DFT results

Crystal; Symmetry; System; Functional; Remark; Result
AgCd2InSe4; I-42m; electron carriers; r2SCAN + SOC; The undoped crystal's own electrons and holes change the coefficient by 10 μV/K or more up to 10¹⁸ per cm³ at 900 K, and the second set's often at heavier doping and lower temperature too. Those values hang on the gap, and on giving electrons and holes the same relaxation time. r2SCAN usually makes a gap too narrow. HSE06 gives these bands a gap of 1.13 eV; "(S²σ/τ)_max at T = 300 K 1.1 ×10¹⁰ W/(m K² s); (S²σ/τ)_max at T = 600 K 3.0 ×10¹⁰ W/(m K² s); (S²σ/τ)_max at T = 900 K 5.6 ×10¹⁰ W/(m K² s)"
BeGeSb2; I-42d; holes; HSE06 + SOC; -; "(S²σ/τ)_max at T = 300 K 4.6 ×10¹⁰ W/(m K² s); (S²σ/τ)_max at T = 600 K 15 ×10¹⁰ W/(m K² s); (S²σ/τ)_max at T = 900 K 33 ×10¹⁰ W/(m K² s)"
HfZr2Ni4Sb4; I-42m; electron carriers; r2SCAN + SOC; The undoped crystal's own electrons and holes change the coefficient by 10 μV/K or more up to 10¹⁸ per cm³ at 600 K and up to 10¹⁹ at 900 K, and the second set's often at heavier doping and lower temperature too. Those values hang on the gap, and on giving electrons and holes the same relaxation time. HSE06 gives these bands a gap of 0.82 eV; "(S²σ/τ)_max at T = 300 K 14 ×10¹⁰ W/(m K² s); (S²σ/τ)_max at T = 600 K 39 ×10¹⁰ W/(m K² s); (S²σ/τ)_max at T = 900 K 68 ×10¹⁰ W/(m K² s)"
ScAs3S6; P2_1/m; positive charge carriers (holes); HSE06 + SOC; -; "(S²σ/τ)_max at T = 300 K 6.4 ×10¹⁰ W/(m K² s); (S²σ/τ)_max at T = 600 K 11 ×10¹⁰ W/(m K² s); (S²σ/τ)_max at T = 900 K 13 ×10¹⁰ W/(m K² s)"
anti-K2NiF4-type Ba4As2O; -; positive charge carriers (holes); r2SCAN + SOC; The undoped crystal's own electrons and holes change the coefficient by 10 μV/K or more up to 10¹⁸ per cm³ at 900 K, and the second set's often at heavier doping and lower temperature too. Those values hang on the gap, and on giving electrons and holes the same relaxation time. r2SCAN usually makes a gap too narrow. HSE06 gives these bands a gap of 1.13 eV; "(S²σ/τ)_max at T = 300 K 9.0 ×10¹⁰ W/(m K² s); (S²σ/τ)_max at T = 600 K 24 ×10¹⁰ W/(m K² s); (S²σ/τ)_max at T = 900 K 38 ×10¹⁰ W/(m K² s)"
rock-salt YBi; -; electron carriers; HSE06 + SOC; -; "(S²σ/τ)_max at T = 300 K 1.1 ×10¹⁰ W/(m K² s); (S²σ/τ)_max at T = 600 K 4.2 ×10¹⁰ W/(m K² s); (S²σ/τ)_max at T = 900 K 9.4 ×10¹⁰ W/(m K² s)"
MgCrO4; Cmcm; positive charge carriers (holes); HSE06 + SOC; -; "(S²σ/τ)_max at T = 300 K 11 ×10¹⁰ W/(m K² s); (S²σ/τ)_max at T = 600 K 30 ×10¹⁰ W/(m K² s); (S²σ/τ)_max at T = 900 K 42 ×10¹⁰ W/(m K² s)"
La4As2O4S5; P1; positive charge carriers (holes); r2SCAN + SOC; -; "(S²σ/τ)_max at T = 300 K 7.1 ×10¹⁰ W/(m K² s); (S²σ/τ)_max at T = 600 K 11 ×10¹⁰ W/(m K² s); (S²σ/τ)_max at T = 900 K 12 ×10¹⁰ W/(m K² s)"
Pd3P2Se6S2; P-3m1; positive charge carriers (holes); r2SCAN + SOC; The undoped crystal's own electrons and holes change the coefficient by 10 μV/K or more up to 10¹⁸ per cm³ at 900 K, and the second set's often at heavier doping and lower temperature too. Those values hang on the gap, and on giving electrons and holes the same relaxation time. r2SCAN usually makes a gap too narrow. HSE06 gives these bands a gap of 2.07 eV; "(S²σ/τ)_max at T = 300 K 6.6 ×10¹⁰ W/(m K² s); (S²σ/τ)_max at T = 600 K 13 ×10¹⁰ W/(m K² s); (S²σ/τ)_max at T = 900 K 16 ×10¹⁰ W/(m K² s)"
ordered MoSe1.5S0.5; P3m1; electron carriers; HSE06 + SOC; -; "(S²σ/τ)_max at T = 300 K 12 ×10¹⁰ W/(m K² s); (S²σ/τ)_max at T = 600 K 34 ×10¹⁰ W/(m K² s); (S²σ/τ)_max at T = 900 K 54 ×10¹⁰ W/(m K² s)"
CuAlTeS; I2_12_12_1; positive charge carriers (holes); r2SCAN + SOC; The undoped crystal's own electrons and holes change the coefficient by 10 μV/K or more up to 10¹⁸ per cm³ at 900 K, and the second set's often at heavier doping and lower temperature too. Those values hang on the gap, and on giving electrons and holes the same relaxation time. r2SCAN usually makes a gap too narrow. HSE06 gives these bands a gap of 1.65 eV; "(S²σ/τ)_max at T = 300 K 31 ×10¹⁰ W/(m K² s); (S²σ/τ)_max at T = 600 K 58 ×10¹⁰ W/(m K² s); (S²σ/τ)_max at T = 900 K 71 ×10¹⁰ W/(m K² s)"
AlOCl; Pmmn; electrons; r2SCAN + SOC; -; "(S²σ/τ)_max at T = 300 K 2.6 ×10¹⁰ W/(m K² s); (S²σ/τ)_max at T = 600 K 7.2 ×10¹⁰ W/(m K² s); (S²σ/τ)_max at T = 900 K 13 ×10¹⁰ W/(m K² s)"
ZnGa2Te4; P-42m; electron carriers; r2SCAN + SOC; The undoped crystal's own electrons and holes change the coefficient by 10 μV/K or more up to 10¹⁸ per cm³ at 900 K, and the second set's often at heavier doping and lower temperature too. Those values hang on the gap, and on giving electrons and holes the same relaxation time. r2SCAN usually makes a gap too narrow. HSE06 gives these bands a gap of 1.08 eV; maximum power factor divided by relaxation time at 300 K with a Seebeck coefficient magnitude of at least 100 μV/K 6.6 ×10¹⁰ W/(m K² s)
CaRhIn4; Pmma; positive charge carriers (holes); HSE06 + SOC; -; "(S²σ/τ)_max at T = 300 K 0.023 ×10¹⁰ W/(m K² s); (S²σ/τ)_max at T = 600 K 0.040 ×10¹⁰ W/(m K² s); (S²σ/τ)_max at T = 900 K 0.11 ×10¹⁰ W/(m K² s)"
Zn4(P2S6)3; C2/m; electron carriers; HSE06 + SOC; -; "(S²σ/τ)_max at T = 300 K 6.8 ×10¹⁰ W/(m K² s); (S²σ/τ)_max at T = 600 K 7.0 ×10¹⁰ W/(m K² s); (S²σ/τ)_max at T = 900 K 5.9 ×10¹⁰ W/(m K² s)"
CdAlSbTe; R3m; electron carriers; r2SCAN + SOC; -; "maximum power factor divided by relaxation time at 300 K with a Seebeck coefficient magnitude of at least 100 μV/K 8.9 ×10¹⁰ W/(m K² s); maximum power factor divided by relaxation time at 600 K with a Seebeck coefficient magnitude of at least 100 μV/K 45 ×10¹⁰ W/(m K² s)"